Si4CSn2Ge (P1) / PET-OMAD-S (machine-learned potential) (remark: doubtful: it relaxed to a cell whose proportions differ from the given one's by over 8%) / volume of the unit cell: 312.0 Å³ / number of formula units Z: 2
Ho2ScHfB8 (No. 191) / r2SCAN / volume of the unit cell: 130.3 Å³ / number of formula units Z: 1
Ge2SbInS5 (No. 156) / LDA / volume of the unit cell (9 atoms): 184.1 Å³
ZnMg3SeS3 (No. 25) / PBEsol / volume of the unit cell: 180.3 Å³ / number of atoms in the cell: 8
ZrNb2O5 (No. 2) / r2SCAN / volume of the unit cell: 1091 Å³ / number of formula units Z: 10
Zr5Ru6Ga (No. 71) / r2SCAN / volume of the unit cell (24 atoms): 400.6 Å³ / volume per atom: 16.69 Å³
rhombohedral Sb (R-3m) / PBE+D3(BJ) / volume of the unit cell (hexagonal axes): 178.7 Å³ / number of atoms in the cell: 6
P4N4Cl8 (No. 121) / r2SCAN+D4 / volume of the unit cell (Z = 2): 814.7 Å³
W3Ni (No. 221) / EAM (force field) / volume of the unit cell (4 atoms): 63.40 Å³ / volume per atom: 15.85 Å³
Zr6CuIn (No. 200) / HSE06 / volume of the unit cell: 170.4 Å³ / number of formula units Z: 1 / volume per atom: 21.30 Å³
CuAl5 (No. 10) / PET-MAD-S 1.6 (machine-learned potential) / volume of the unit cell (6 atoms): 89.99 Å³
Ta2WIr (Fm-3m) / LDA+SOC / volume of the unit cell (Z = 4): 255.1 Å³
Sc2IrPt3Sn4 (No. 115) / r2SCAN / volume of the unit cell (10 atoms): 206.1 Å³
Si4As3NO2 (No. 1) / HSE06 / volume of the unit cell (Z = 1): 180.0 Å³ / volume per atom: 18.00 Å³
Ca(AsF6)F (No. 2) / r2SCAN / volume of the unit cell: 225.5 Å³ / number of atoms in the cell: 18 / volume per atom: 12.53 Å³
TaNbAsP (No. 44) / PBE / volume of the unit cell: 134.5 Å³ / number of formula units Z: 2